First-principles data

With r2SCAN+rVV10, we obtain for CuCoCr₂Te₆ (space group P6̄2m) a total magnetic moment per formula unit of 0.00 μB.
Calculations on NbV₂Mo (space group P4/mmm) with r2SCAN yield a net moment per formula unit of 0.00 μB.
With PBE, we obtain for MgAl₂CS₂ (space group P3̄m1) a net magnetic moment of 0.00 μB/formula unit.
Calculations on AgVN2 (space group I-42d) with r2SCAN yield a magnetic moment of 0.00 μB per formula unit.